Computed values

Ti$_{5}$AlSn$_{2}$ (I4/mcm) | r2SCAN | mean Bader charge (Ti) 0.93 e | mean Bader charge (Al) -1.23 e | mean Bader charge (Sn) -1.70 e
orthorhombic Sc2NiRhIn4 (Amm2) | r2SCAN | mean Bader charge (Sc) 1.55 e | mean Bader charge (Ni) -0.97 e | mean Bader charge (Rh) -1.42 e | mean Bader charge (In) -0.18 e
KLiMgO2 (C2/m) | r2SCAN | mean Bader charge (K) 0.80 e | mean Bader charge (Li) 0.87 e | mean Bader charge (Mg) 1.70 e | mean Bader charge (O) -1.69 e
K$_{2}$C$_{4}$O$_{2}$S$_{2}$·2H$_{2}$O (P2$_{1}$/c) | r2SCAN+rVV10 | mean Bader charge (K) 0.88 e | mean Bader charge (H) 0.58 e | mean Bader charge (C) 0.27 e | mean Bader charge (O) -1.25 e | mean Bader charge (S) -0.09 e
BaRhZn$_{3}$ (Pm$\bar{3}$m) | r2SCAN | mean Bader charge (Ba) 1.29 e | mean Bader charge (Rh) -1.10 e | mean Bader charge (Zn) -0.06 e
Ca2LuNbO6 (P21/c) | r2SCAN | mean Bader charge (Ca) 1.60 e | mean Bader charge (Lu) 2.18 e | mean Bader charge (Nb) 2.87 e | mean Bader charge (O) -1.38 e
Rh$_{2}$Pd$_{4}$Pt$_{5}$ (C2/m) | r2SCAN | mean Bader charge (Rh) 0.24 e | mean Bader charge (Pd) 0.07 e | mean Bader charge (Pt) -0.15 e
HfMnGa$_{2}$ (P4/mmm) | r2SCAN | mean Bader charge (Hf) 1.22 e | mean Bader charge (Mn) 0.12 e | mean Bader charge (Ga) -0.67 e
La$_{2}$Cu$_{3}$Ag (Fmmm) | r2SCAN | mean Bader charge (La) 1.45 e | mean Bader charge (Cu) -0.67 e | mean Bader charge (Ag) -0.89 e
C12H16O2 (P21/c) | r2SCAN+rVV10 | mean Bader charge (C) 0.17 e | mean Bader charge (H) 0.03 e | mean Bader charge (O) -1.22 e
PbC$_{4}$O$_{4}$ (I4$_{1}$/amd) | r2SCAN | mean Bader charge (Pb) 1.58 e | mean Bader charge (C) 0.86 e | mean Bader charge (O) -1.25 e
Pd$_{2}$AuSn$_{4}$ (C2/m) | r2SCAN | mean Bader charge (Pd) -0.66 e | mean Bader charge (Au) -0.80 e | mean Bader charge (Sn) 0.53 e